- Sc5CoSb3 (P63/mcm): GGA-PBE (remark: doubtful; another spin order may be lower) magnetic moment 0.83 μB/formula unit
- Zr5Ru19P12 (P-62m): GGA-PBEsol magnetic moment 0.00 μB/formula unit
- PaAl3 (Pm-3m): r²SCAN magnetic moment 0.00 μB/formula unit
- MnPdPt2O6 (Cmmm): PBE+U magnetic moment 0.00 μB/formula unit
- AlSi2C2N (P63mc): r²SCAN magnetic moment 0.00 μB/formula unit
- V3Rh3Pt2 (Immm): r²SCAN magnetic moment 0.00 μB/formula unit
- Mn4Fe8NiPd (C2): r²SCAN (remark: doubtful: the result may owe much to the strain of another method's geometry; another spin order may be lower) magnetic moment 35.91 μB/formula unit
- Ti2Ni3Bi3 (Cm): r2SCAN+rVV10 magnetic moment 0.00 μB/formula unit
- Ba3Re2MnO9 (P63/mmc): r²SCAN magnetic moment 0.00 μB/formula unit
- Ga3AlP4 (P-43m): r²SCAN magnetic moment 0.00 μB/formula unit
- Ca3Cu2Al7 (R-3m): r²SCAN magnetic moment 0.00 μB/formula unit
- Cu2Mn4TeSe6S (R-3m): r²SCAN magnetic moment 14.02 μB/formula unit
- Li4BeP2 (P-4m2): HSE magnetic moment 0.00 μB/formula unit
- Fe4Ni2GaGe (P-4m2): r2SCAN-L (remark: another spin order may be lower) magnetic moment 10.19 μB/formula unit
- Ni2MnTe3 (C2/m): r²SCAN magnetic moment 2.62 μB/formula unit
- Y10Ir3Pd27 (I4/m): r²SCAN magnetic moment 0.00 μB/formula unit